## orthorhombic AuCaMg₄ in Pmma, #51
r²SCAN results
unscreened Drude plasma frequency ħω_p: 4.71 eV
lowest of the three principal unscreened plasma energies: 3.52 eV
energy of the lowest plasmon mode: 9.68 eV
−Re(ε)/Im(ε) at a wavelength of 633 nm: 1.1
solar absorptance at zero transmittance: 24 %
fraction of daylight transmitted by a 10-nm-thick film: 27 %

## BaPd2As in I41/amd
r²SCAN+rVV10 results
unscreened Drude plasma frequency ħω_p: 2.77 eV
lowest of the three principal unscreened plasma energies: 2.07 eV
energy of the lowest plasmon mode: 9.39 eV
solar absorptance at zero transmittance: 58 %
fraction of daylight transmitted by a 10-nm-thick film: 44 %
energy width ΔE of the hyperbolic window: 0.17 eV

## orthorhombic NV₃Zn in Cmcm, #63
r²SCAN results
unscreened Drude plasma frequency ħω_p: 2.04 eV
lowest of the three principal unscreened plasma energies: 1.22 eV
energy of the lowest plasmon mode: 18.16 eV
solar absorptance at zero transmittance: 41 %
fraction of daylight transmitted by a 10-nm-thick film: 19 %
energy width ΔE of the hyperbolic window: 0.00 eV

## Ag3Zn in Pmmn
r²SCAN results
unscreened Drude plasma frequency ħω_p: 8.46 eV
lowest of the three principal unscreened plasma energies: 7.87 eV
−Re(ε)/Im(ε) at a wavelength of 633 nm: 5.0
solar absorptance at zero transmittance: 11 %
fraction of daylight transmitted by a 10-nm-thick film: 43 %
energy width ΔE of the hyperbolic window: 0.00 eV